DFT-PBEsol run on TaAlW2 (No. 225) finished: volume of the conventional unit cell = 253.7 Å³, number of formula units Z = 4, volume per atom = 15.86 Å³
PET-OMat-S+D3(BJ) (machine-learned potential) run on CdHg5S6 (P31m) finished: volume of the conventional unit cell = 310.2 Å³, number of atoms in the cell = 12
DFT-PBEsol run on Al5N2PAs2 (No. 160) finished: volume of the conventional unit cell (hexagonal axes, 30 atoms) = 507.6 Å³
CHGNet 0.3.0 (machine-learned potential) run on CrNbTe2O10 (No. 75) finished: volume of the conventional unit cell (14 atoms) = 204.3 Å³, volume per atom = 14.60 Å³
SevenNet-l3i5 (machine-learned potential) run on FeB-type titanium monoboride finished: volume of the conventional unit cell = 85.21 Å³, number of atoms in the cell = 8
DFT-PBEsol run on Cu2MnSn (No. 40) (remark: not the ground state) finished: volume of the conventional unit cell = 223.2 Å³, number of formula units Z = 4
DFT-PBEsol run on LaPt5 (P6/mmm) finished: volume of the conventional unit cell = 109.9 Å³, number of atoms in the cell = 6
DFT (LDA) run on Co2NiSi6 (P-3m1) finished: volume of the conventional unit cell (9 atoms) = 111.6 Å³